KNa4Br5 (C2/m) by r²SCAN+rVV10 => atomic volume 27.4 Å3/atom
TiNi3Pt4 (No. 139) by r2SCAN => magnitude of the Pt spin magnetic moment with spin-orbit coupling 0.18 μB, total spin magnetization with SOC 2.74 μB per formula unit
GeSbS (Pnna), at 600 K by r²SCAN+rVV10 => cubic-to-harmonic force ratio in percent at classical thermal displacements 23, percentage contribution of four-phonon processes to the scattering of heat-carrying phonons 21, coherences' conductivity κC as a percentage of total lattice thermal conductivity 10
MnFeN2 (No. 115) by r2SCAN => bulk modulus 160 GPa
Cu2CdGeSe2S2 (C2), N on Se's site by r²SCAN with HSE06 band edges => (0/-) thermodynamic transition level above the valence band edge 0.05 eV, (0/-) thermodynamic transition level below the conduction band edge 1.15 eV
Eu(NH3)(BH4)2 (No. 62) by r2SCAN => calculated smallest direct band-gap energy Eg,dir 1.58 eV
SrHgF4 (No. 123) by r2SCAN => effective mass of holes in the a–b plane 3.3 m_e, effective mass of holes in the c direction 7.9 m_e
Ba2Mg2P3 (C2/m) by r²SCAN and r²SCAN+rVV10 => low-frequency dielectric constant 16.5